Calculated properties

## Zn2NCl [Pna21, No. 33]
r2SCAN+U, scaled to measurement results
r2SCAN+U-derived photon energy of Mn(II) emission: 2.27 eV